LDA run on BiF₃ (bismuth fluoride) (P6₃/mmc) finished: calculated smallest direct gap = 5.312 eV
r2SCAN+rVV10 run on Rb₃Tl₂US₆ (rubidium thallium uranium sulfide) (C2/m) finished: plasma frequency = 0.84 eV, rms Fermi velocity = 1.91 ×10⁵ m/s, resistivity times mean free path = 151 ×10⁻¹⁶ Ω m², lowest plasma frequency = 0.10 eV, highest plasma frequency = 1.14 eV, resistivity times mean free path along best axis = 86.1 ×10⁻¹⁶ Ω m²
r2SCAN+rVV10 run on Zr₆BI₁₂ (R-3) finished: elastic constant (C11) = 52.1 GPa, elastic constant (C12) = 12.3 GPa, elastic constant (C13) = 9.2 GPa, elastic constant (C33) = 36.3 GPa, elastic constant (C44) = 16.1 GPa, elastic constant (C14) = 0.2 GPa
LDA run on MgCdHgS₃ (magnesium cadmium mercury sulfide) (P3m1), Ga-on-Hg substitution (site 2 of 2), 1 of 6 replaced (remark: doubtful: the moment doesn't fit the electron count, so bands are partly filled on this k-mesh) finished: net spin moment of the cell = 0.531 μB, largest spin moment on one atom = 0.048 μB
r2SCAN+U run on CuRh₃O₆ (copper rhodium oxide) (R3) finished: magnetisation = 0.22 T, spin polarisation at Fermi level = -99 %
HSE06 run on NaLaTe₂ (sodium lanthanum telluride) (R-3m) finished: calculated band gap = 2.08 eV
r2SCAN+rVV10 run on Cs₅Nb₂S₄Cl₉ (Immm) finished: electron mass (along a) = 1.9 m_e
PBEsol run on Cu₄Zn₂Si₂Se₅S₃ (P1), +4.5% shear, axes [001] and [100] finished: energy relative to the unstrained cell = 3.412 meV/atom, shear stress = 1.244 GPa
r2SCAN run on Y5Mg4Ru4 (I4/m) finished: shear modulus = 31.4 GPa, Young's modulus = 83.4 GPa, Poisson ratio = 0.33, density = 5.67 g/cm³, hydrostatic bulk modulus = 79.9 GPa, universal anisotropy index = 0.77
r2SCAN+rVV10 run on PdCr₃Te₈ (palladium chromium telluride) (R-3m) finished: electrons per atom (filled shells, Pd 4d) = 9.1, band centre from the Fermi level (filled shells, Pd 4d) = -3.76 eV, electrons per atom (filled shells, Cr 3d) = 4.9, band centre from the Fermi level (filled shells, Cr 3d) = -1.86 eV, electrons per atom (filled shells, Te 5s) = 1.8, band centre from the Fermi level (filled shells, Te 5s) = -10.99 eV
r2SCAN run on UTcC₂ (uranium technetium carbide) (Pnma) finished: mean Bader basin volume (U) = 15.8 Å³, mean Bader basin volume (Tc) = 12.9 Å³, mean Bader basin volume (C) = 10.2 Å³
HSE06 run on Ru-Pd compound RuPd₈ (I4/mmm) finished: formation energy = -0.07 eV per atom